DFT results

Formula	Space group	Theory	Result
Ge2Te3	R-3	Boltzmann equation in r2SCAN+rVV10	off-diagonal fraction κ_OD/κ_L at 300 K (BTE, r2SCAN) 12.00 %; ratio of largest to smallest principal lattice thermal conductivity at 300 K from the phonon Boltzmann equation at the r²SCAN level 1.86; lowest principal lattice thermal conductivity at 300 K from the phonon Boltzmann equation with r2SCAN force constants 0.50 W/(m·K); mean phonon Γ/ω at 300 K (r2SCAN BTE) 1.50 %; average lattice thermal conductivity at 300 K from the Boltzmann transport equation with r2SCAN 0.78 W/(m·K)
TaCu3Te2Se2	Cmm2	Boltzmann equation in r2SCAN	off-diagonal fraction κ_OD/κ_L at 300 K (BTE, r2SCAN) 1.18 %; ratio of largest to smallest principal lattice thermal conductivity at 300 K from the phonon Boltzmann equation at the r²SCAN level 1.10; lowest principal lattice thermal conductivity at 300 K from the phonon Boltzmann equation with r2SCAN force constants 3.97 W/(m·K); mean relative phonon linewidth at 300 K (r2SCAN) 1.6 %; average lattice thermal conductivity at 300 K from the Boltzmann transport equation with r2SCAN 4.18 W/(m·K)